Computed values

With r²SCAN, we obtain for Nb3SnB2 (P63/mmc) a ⟨V_Bader⟩(Nb) of 13.8 Å³, a ⟨V_Bader⟩(Sn) of 24.1 Å³ and a ⟨V_Bader⟩(B) of 12.3 Å³.